First-principles data

[r2SCAN] Sc2WN4 (I4/mmm): volume = 11.2 Å³ per atom
[r2SCAN] SrTaRuAs2 (I-4m2): volume = 21.1 Å³ per atom